DFT results

1. Zn3K2As3 (space group P-62m): r2SCAN+rVV10 mass per unit volume 3.59 g/cm^3, decomposition energy ΔE_d (compound minus competing phases) 164 meV per atom, cohesive energy (E_coh) 2.35 eV atom⁻¹, density of states at the Fermi level 0.47 per eV per atom